Simulation summary

YTiIr$_{2}$Ga (I$\bar{4}$m2, tetragonal) by r2SCAN meta-GGA -> calculated band gap 0.00 eV